Li3 Mg2 O6 Os1 (C2/m, monoclinic) by r²SCAN => volume of the unit cell 221.3 Å³, number of formula units Z 2
ZrTiS4 (P21212) by GFN1-xTB (tight binding) => conventional cell volume (12 atoms) 236.9 Å³
Sr2YF7 (P-1) by r²SCAN => unit-cell volume (Z = 4) 575.2 Å³, volume per atom 14.38 Å³
In1 P1 S4 (I-4, tetragonal) by r²SCAN => unit cell volume (12 atoms) 298.3 Å³, volume per atom 24.86 Å³